crystal & space group & theory & remark & result \\
\hline
TiGe & Fm-3m & DFT (r2SCAN) & - & unit cell volume (8 atoms) 138.6 Å³ \\
orthorhombic CdBeSe2 & Pna21, #33 & DFT (r2SCAN) & - & unit-cell volume (16 atoms) 355.7 Å³ \\
rhombohedral Cd3SnS3Te & R3m, #160 & PET-OMAD-S (machine-learned potential) & - & cell volume V (hexagonal axes) 660.2 Å³; number of formula units Z 3 \\
tetragonal Ba2Sr2Zn & P4/mmm, #123 & rMS-RPBEl & - & conventional cell volume 279.2 Å³; number of atoms in the cell 5; volume per atom 55.83 Å³ \\
rhombohedral InAlTe2 & R-3m, #166 & PET-OMAD-S (machine-learned potential) & - & unit cell volume (hexagonal axes) 322.4 Å³; number of formula units Z 3; volume per atom 26.87 Å³ \\
L12 Fe3Pd & Pm-3m, #221 & SevenNet-l3i5 (machine-learned potential) & - & conventional cell volume (4 atoms) 52.13 Å³ \\
ZB gallium monoarsenide & - & DFT-PBE & - & volume of the unit cell 189.6 Å³; number of formula units Z 4 \\
hexagonal InAlS3 & P61, #169 & hybrid DFT (HSE06) & - & volume of the unit cell (Z = 6) 720.6 Å³ \\
monoclinic Cd4SnSTe2Se2 & C2/m, #12 & SevenNet-0 (machine-learned potential) & - & unit cell volume (20 atoms) 528.6 Å³ \\
tetragonal Ni2TeO6 & P42/mnm, #136 & r2SCAN+U & - & unit cell volume 182.2 Å³; number of atoms in the cell 18; volume per atom 10.12 Å³ \\
orthorhombic BaSrRu2O6 & Imm2, #44 & SCAN & doubtful & volume of the conventional unit cell (20 atoms) 248.1 Å³; volume per atom 12.41 Å³ \\
triclinic Cs2Sb2Se5 & P-1, #2 & r2SCAN+rVV10 & - & volume of the unit cell (Z = 1) 318.2 Å³; volume per atom 35.35 Å³ \\
CsNdO2 & P63/mmc & r2SCAN+rVV10 & - & unit cell volume (8 atoms) 159.5 Å³ \\
trigonal WRe8C & P3m1, #156 & DFT (r2SCAN) & - & cell volume (Z = 2) 277.8 Å³ \\
tetragonal ScGeTaO6 & P42nm, #102 & OFR2 & - & unit cell volume 198.1 Å³; number of atoms in the cell 18; volume per atom 11.01 Å³ \\
orthorhombic VRh2 & Cmcm, #63 & hybrid DFT (HSE06) & - & unit cell volume 159.5 Å³; number of atoms in the cell 12 \\
tetragonal Nb3Mn2Pd & P4/mmm, #123 & DFT-PBEsol & - & unit cell volume (6 atoms) 87.80 Å³ \\
trigonal TiWC & P3m1, #156 & DFT (r2SCAN) & - & volume of the conventional unit cell (3 atoms) 37.48 Å³ \\
trigonal Rh2MoO6 & P-31m, #162 & DFT (r2SCAN) & - & unit cell volume 93.33 Å³; number of atoms in the cell 9 \\
monoclinic Ga4PAsSb2 & Pm, #6 & DFT (r2SCAN) & - & conventional cell volume 199.8 Å³; number of formula units Z 1 \\
monoclinic Mg2STe & Cm, #8 & DFT (r2SCAN) & - & unit cell volume (32 atoms) 884.8 Å³ \\
hexagonal Pd2BiSb & P-6m2, #187 & MACE-MPA-0 (machine-learned potential) & - & conventional cell volume 88.78 Å³; number of formula units Z 1 \\
CrB-type vanadium monoboride & - & DFT (r2SCAN) & - & volume of the unit cell 71.74 Å³; number of formula units Z 4 \\
tetragonal Cu3ZnGa2 & P4/mmm, #123 & MACE-MPA-0 (machine-learned potential) & - & unit cell volume 82.21 Å³; number of formula units Z 1; volume per atom 13.70 Å³ \\